Crystal	Space group	Case	Theory	Remark	Result
ScAl4As5	I-4	-	revTPSS	doubtful: it includes the strain energy of another functional's geometry	formation enthalpy -0.5 eV per atom
Ag2CuAlSe4	I-4	+1.2% [001] uniaxial strain	r2SCAN meta-GGA	-	avg. transverse strain ε_T -0.509 %
CuSO4	Pnma	-	MS2	in its own antiferromagnetic order	net magnetic moment μ 0.0 μB per atom
Sc2Mn3Ir	P63/mmc	-	r2SCAN meta-GGA	-	magnetic moment on the scandium atom -0.24 μB; magnetic moment on the iridium atom 0.09 μB
Fr2KMoF6	Fm-3m	-	r²SCAN+U	-	hull distance 0.0 meV atom⁻¹; ρ 5.74 g/cm^3; formation enthalpy with spin-orbit coupling -3.004 eV per atom
TaW2Pd	P4/nmm	-	r2SCAN meta-GGA	-	K_0 264 GPa
TiTaCSi	Pmm2	-	PET-MAD-S 1.6 (machine-learned potential)	without LO-TO splitting	highest phonon wavenumber at q = 0 (without LO–TO splitting) 751 cm^-1
Ru6PtNi2	P-3m1	at 3 GPa	GGA-PBEsol	-	mean density of states in a window of roughly ±0.2 eV centred on E_F 1.251 states/eV per atom
LaRhGe2	Cmcm	-	r2SCAN meta-GGA	-	average net Bader charge per La atom 1.56 e; average net Bader charge per Rh atom -0.92 e; average net Bader charge per Ge atom -0.32 e
Al2PAs	P-4m2	-	GGA-PBEsol	-	V/N 22 A^3/atom
Ca2RhHfO6	P21/c	-	r2SCAN meta-GGA	-	density of states at the Fermi level 0.17 per eV per atom
lanthanum oxytelluride (103) with a TiW(110) [bcc (110)] overlayer	-	-	r²SCAN+rVV10	-	shortest film–substrate distance 1.96 Å; interface dipole potential step ΔV 2.17 eV
Ba3CuFe2O9	C2/m	-	r²SCAN+U	-	magnetisation μ_0M 0.49 T; spin polarization ratio at the Fermi level -32 %
TiTa14W	Cmmm	-	r2SCAN meta-GGA	-	density of states at the Fermi level 1.21 per eV per atom
FeZnGe4	I4/mcm	-	r2SCAN meta-GGA	-	largest sphere-integrated spin magnetic moment 1.19 μB
In3B4	C2/m	-	r2SCAN meta-GGA	-	calculated bandgap 0.0 eV
CsMoO2(NO3)3	C2	-	r2SCAN meta-GGA	-	electron m* (∥ b) 14 m0; electron mass 11° off the c-axis 19 m0
K2CaSn2S4	C2/m	-	HSE06 hybrid DFT	-	formation enthalpy -1.2 eV per atom
BiMnGaO5	Pbam	-	r²SCAN+U shifted to the HSE06 gap	-	calculated blueshift of the absorption onset from the bandgap 0.49 eV; lowest photon energy with direct absorption coefficient α_dir ≥ 10 μm⁻¹ 3.56 eV; direct absorption coefficient at 589 nm 0.00 per μm; theoretical maximum power conversion efficiency of a 0.5 μm thick solar cell from direct absorption 8.0 %
titanium trialuminide (TiAl3)	Fmmm	-	BEEF-vdW	-	V/N 16 A^3/atom
MgRh2O4	Pnma	-	r²SCAN + SOC	-	spin-orbit-induced spin splitting in the valence band 0.00 meV; α (VB spin splitting) 0.00 eV Å; CB spin splitting 0.00 meV; spin-splitting coefficient α_CB 0.00 eV Å
wurtzite GaN	P63mc	C on N's site next to O on N's site	r2SCAN meta-GGA	-	lowest energy found at a separation of 4.5 Å relative to the nearest-neighbor pair (charge state 0) 0.18 eV
BaAg2In4	Cmmm	-	r2SCAN meta-GGA	-	interband part of Im ε(ω) at a photon energy of 3 eV 10; interband part of Im ε(ω) at a photon energy of 5 eV 2.1
NiCoVS4	Imma	-	r²SCAN + SOC	-	spin contribution to the magnetization 0.15 T